Crystal, Space group, Method, Result
CaF3K, "Pm-3m, cubic", PBEsol, unit cell volume (Z = 1) 85.36 Å³
AlGaGe2Sr2Zn4, "Amm2, orthorhombic", r2SCAN+SOC, unit cell volume 403.6 Å³; number of atoms in the cell 20; volume per atom 20.18 Å³